Computed values

At the HSE06+SOC level, cubic lithium zinc antimonide shows a 900 K thermoelectric power (TEP) without doping of 22 uV/K.
At the r2SCAN level, VNi [#11] shows a softest optical mode frequency at q = 0 (negative if unstable) of 135.4 cm^-1.
According to r2SCAN, SbAsO₄ [#14] has a mh at 3° to [001] of 1.3 m₀, a hole effective mass at 3° from the normal to the bc plane of 2.5 m₀ and a hole effective mass along the b axis of 2.8 m₀.
According to r²SCAN+rVV10, AgNpSbS₄ [#74] has a ΔEf of -0.90 eV per atom.
According to HSE06+SOC, free carriers (electrons) in half-Heusler ScPdBi has a thermopower S with 1e+18 carriers/cm³ at 600 K of 9 uV/K, a thermopower S with 1e+19 carriers/cm³ at 600 K of -136 uV/K, a thermopower S with 1e+20 carriers/cm³ at 600 K of -280 uV/K and a thermopower S with 1e+21 carriers/cm³ at 600 K of -111 uV/K.
At the HISS level, CoPt₅(10-10) [#189] (film thickness 8.2 Å) shows an E_vac − EF of 4.87 eV.
According to HSE06, Rb₄CeTb₃S₈ [#166] (remark: 4f levels left out) has a calculated energy band gap of 2.82 eV.
According to BSE on r²SCAN, mercury(I) nitrite [#14] has a linear dichroism in N K-edge XAS of 18.19 Mb and an E_CBM − E_peak for the first N K-edge XANES peak (BSE) of 4.8 eV.
At the r²SCAN+rVV10 level, Ba₆AsS₂I₃ [#12] shows a Drude plasma frequency of 2.86 eV, a root mean square (RMS) electron velocity on the Fermi surface of 5.49 ×10⁵ m/s, a product of resistivity and mean free path of 34.2 ×10⁻¹⁶ Ω m², a lowest free-carrier plasma energy of 2.54 eV, a maximum Drude plasma frequency of 3.05 eV and a figure of merit ρλ along the optimal transport axis of 31.3 ×10⁻¹⁶ Ω m².
At the PBEsol level, K₃WO₃F₃ [#146] shows a c33 of 37.49 GPa, a c44 of 19.49 GPa, a ν (Hill average) of 0.300, a longitudinal sound speed in the polycrystalline material of 3.772 km/s, a transverse elastic wave velocity in the polycrystal of 2.018 km/s and a Debye temperature (elastic) of 260.5 K.
According to r²SCAN+rVV10, Ba₃Al₃As₅ [#167] has a minimum Al–As interatomic distance of 2.41 Å and a minimum Ba–As interatomic distance of 3.21 Å.
According to r²SCAN+rVV10, C₁₄H₁₇NO [#2] has a number of electrons in occupied 2p states per N atom of 3.2 and a DOS-weighted average of E − E_VBM over occupied N 2p states of -4.40 eV.
At the r²SCANh level, CaThN₂ [#166] shows an ε∞ of 6.43, a min ω_opt(Γ) of 126 cm^-1 and a highest optical phonon frequency for q → 0 including the nonanalytic term of 566 cm^-1.
According to r²SCAN with HSE06 band edges, substitutional niobium on the tungsten site in calcium wolframate [#88] (remark: further charges may be stable) has a zero-phonon line for electron capture in charge state 0 of 4.20 eV, a relaxation energy E_rel (electron capture, initial charge 0) of 1.25 eV, a mean phonon energy ħω for electron capture at q = 0 of 55 meV, a lower bound on the electron–phonon coupling strength (Huang–Rhys S) for electron capture at defect charge 0 of 22.6, a classical ΔEb for nonradiative electron capture at charge 0 of 1.75 eV and an emission peak energy for radiative electron capture in charge state 0 of 2.96 eV.
At the r²SCAN+rVV10 level, K2PdSe2 [Immm] shows an effective mass of electrons of 0.58 m₀.
According to PET-MAD-S 1.6 (machine-learned potential), In₂SnS₅ [#1] has an incompressibility of 18 GPa.